Computed values

crystal & symmetry & method & spin splitting of the valence band [meV] & valence-band spin-splitting strength αv [eV Å] & spin-orbit-induced spin splitting in the conduction band [meV] \\
\hline
NbRu₂Sb₂Ta & No. 6 & r²SCAN + SOC & 12 & 0.20 & 0.00 \\